Computed values

Hf5Ge3B [P63/mcm] was studied in r2SCAN meta-GGA, where its V/N equals 17 Å^3/atom. Cs3NaMoWO8 [P3m1] was studied in PET-MAD-S 1.6 (machine-learned potential), where its V/N equals 21 Å^3/atom. Within r2SCAN meta-GGA, Sr3Ca3Au4 [Amm2] is found to have a V/N of 30 Å^3/atom. Within r2SCAN meta-GGA, Zr2Ti4Co3C3 [C2/c] is found to have a V/N of 13 Å^3/atom.